1. monazite-type thorium silicate: r2SCAN with the gap of HSE06, with independent particles largest principal refractive index in the long-wavelength limit 1.86, E0 (Wemple-DiDomenico model) 12.3 eV
2. NASICON-type SrZr₄P₆O₂₄, Zrᵢ, at the chemical potential limit most favorable to the defect: r2SCAN with HSE06 band edges (remark: further charges may be stable) formation energy with the Fermi level at midgap 2.93 eV